Computed values

[PET-MAD-S 1.6 (machine-learned potential)] Au2InS4Sc [P2221]: unit cell volume (16 atoms) = 385.7 Å³, volume per atom = 24.11 Å³
[r2SCAN0] Cd2Si2PAs3 [C2]: unit cell volume (16 atoms) = 365.6 Å³, volume per atom = 22.85 Å³
[HSE06+D3] Al3InSe4 [Cm]: unit cell volume = 847.4 Å³, number of formula units Z = 4
[r2SCAN+rVV10] Tl4PbI6 [Pbam]: unit cell volume = 855.1 Å³, number of atoms in the cell = 22